[r2SCAN+rVV10] As4Sr5 (space group Cmce): bulk over shear modulus = 1.67, longitudinal sound speed = 4.12 km/s, transverse sound speed = 2.38 km/s, mean sound speed = 2.64 km/s, Debye temperature = 254 K, minimum lattice thermal conductivity = 0.52 W/(m K)